{"compound": "triclinic F6NaP", "space_group": "No. 1", "method": "r2SCAN+rVV10", "unit cell volume [Å³]": 709.4, "number of atoms in the cell": 48}
{"compound": "tetragonal strontium tin phosphide (SrSnP)", "space_group": "No. 129", "method": "DFT-r2SCAN", "unit cell volume [Å³]": 172.3, "number of formula units Z": 2}
{"compound": "IrPdSi", "space_group": "F-43m", "method": "SOGGA", "cell volume V (12 atoms) [Å³]": 175.0}
{"compound": "monoclinic Fe6PtPd intermetallic", "space_group": "No. 8", "method": "MACE-MPA-0 (machine-learned potential)", "cell volume (Z = 6) [Å³]": 625.9}